Calculated properties

Calculations on interstitial O in Ba5Ta4O15 (P-3m1) with r2SCAN with HSE06 band edges yield a transition level above valence band (+1/0) of 1.15 eV, a transition level below conduction band (+1/0) of 3.38 eV, a transition level above valence band (0/-2) of 3.39 eV and a transition level below conduction band (0/-2) of 1.13 eV. With r2SCAN, we obtain for SnNi₂Ba (R3̄m) a permittivity at 633 nm (ε1) of 0.31 and a permittivity at 633 nm (ε2) of 14. Calculations on C₈H₁₂O₅ (P1̄) with r2SCAN+rVV10 shifted to the HSE06 gap yield a refractive index at 589 nm (at 42° from c) of 1.52, a refractive index at 589 nm (at 49° from c) of 1.65 and a refractive index at 589 nm (at 10° from b) of 1.75. With a fit to the RPA's screening (on r2SCAN's bands), we obtain for Bi₄O₅F₂ (P2₁) an inverse range of the screening of 1.25 Å⁻¹. Calculations on V2Rh3Pd (Cmmm) with r2SCAN yield a states at the Fermi level per eV per atom of its element (V 3d) of 0.96, a states at the Fermi level per eV per atom of its element (Rh 4d) of 0.45 and a states at the Fermi level per eV per atom of its element (Pd 4d) of 0.34. With r2SCAN, we obtain for BaSrCu2P2 (P-3m1) a sunlight absorbed by an opaque piece of 65 %, a daylight through a 10 nm film of 34 %, a width of hyperbolic range of 0.13 eV and a mean interband ε2 from 800 to 2500 nm of 1.1. With r2SCAN, we obtain for the (101) surface of BaTe2 (I4/mcm) a surface energy of 0.39 J/m2. Calculations on C₂H₅N₇O₄ (P2₁/c) with CHGNet 0.3.0+D3(BJ) (machine-learned potential) (remark: doubtful: it relaxed to a cell whose proportions differ from the given one's by over 8%) yield a lowest optical phonon at the zone centre (negative if imaginary) of 20.98 cm⁻¹.